Computed values

| Crystal | Symmetry | Method | Result |
|---|---|---|---|
| Na2AuO | Pnnm | r²SCAN | unit cell volume (Z = 4) 273.9 Å³; volume per atom 17.12 Å³ |
| cubic Lu4PtCd | F-43m | SevenNet-0 (machine-learned potential) | unit cell volume 2405 Å³; number of atoms in the cell 96 |
| beta-quartz germanium dioxide | - | GGA-PBEsol | volume of the conventional unit cell (Z = 3) 147.8 Å³ |
| hexagonal KAu4In6 | P-6m2 | PET-OMAD-S (machine-learned potential) | volume of the conventional unit cell 250.3 Å³; number of atoms in the cell 11 |
| cubic VF3 (vanadium(III) fluoride) | Pm-3m | r²SCAN | volume of the unit cell (Z = 1) 56.87 Å³; volume per atom 14.22 Å³ |
| orthorhombic TiRuPtCu | Pmmm | SCAN+rVV10 | unit cell volume 53.82 Å³; number of atoms in the cell 4 |
| Ti2Mn3PtC | P4/mmm | r²SCAN | unit cell volume 94.64 Å³; number of atoms in the cell 7 |
| tetragonal Cs2CrH5 | P4/mmm | r²SCAN | unit cell volume (8 atoms) 167.0 Å³; volume per atom 20.88 Å³ |
| PbMo6Se6S2 | R-3 | r²SCAN | volume of the unit cell (hexagonal axes, Z = 3) 947.2 Å³ |
| Na2ICl | R-3m | r²SCAN | conventional cell volume (hexagonal axes) 332.6 Å³; number of atoms in the cell 12 |
| cubic Si4Ge3C | P-43m | GGA-PBEsol | unit cell volume 144.6 Å³; number of atoms in the cell 8 |
| tetragonal LiCu4Cl5 | I-4 | r²SCAN+rVV10 | cell volume V 380.8 Å³; number of atoms in the cell 20 |
| orthorhombic Gd3NbO4S3 | Pna2_1 | r²SCAN | unit-cell volume (Z = 4) 720.3 Å³ |
| monoclinic ZrTaS4 | P2/m | optB86b-vdW | unit cell volume (Z = 1) 123.6 Å³; volume per atom 20.60 Å³ |
| orthorhombic Ag4GaSnSb2 | Pmm2 | OFR2 | conventional cell volume 165.4 Å³; number of atoms in the cell 8; volume per atom 20.67 Å³ |
| monoclinic As2TeS2 | P2_1/c | r²SCAN+rVV10 | unit cell volume (20 atoms) 518.4 Å³ |